- AgBiCl6Cs2 double perovskite (space group #225): r2SCAN's bands fitted to HSE06's (with spin-orbit coupling) HSE06+SOC band gap of the bands used 2.36 eV
- Ag2BaGeSe3Te (space group #1): r2SCAN+rVV10 electron effective mass along a direction 18° from [110] 0.37 m_0, electron effective mass along a direction 26° from [101] 0.48 m_0, electron effective mass along a direction 10° from [1−1−1] 0.61 m_0
- AlK2LiP2 (space group #72), p-type conduction: r2SCAN + SOC absolute Seebeck coefficient S(T = 900 K) at doping level N = 1e+18 cm⁻³ 729 μV/K, absolute Seebeck coefficient S(T = 900 K) at doping level N = 1e+19 cm⁻³ 531 μV/K, absolute Seebeck coefficient S(T = 900 K) at doping level N = 1e+20 cm⁻³ 334 μV/K, absolute Seebeck coefficient S(T = 900 K) at doping level N = 1e+21 cm⁻³ 149 μV/K
- Fe5Si (space group #164), +1% biaxial strain in (0001), no Poisson relaxation: v2-sregTM magnetization M 1.65 μ_B/atom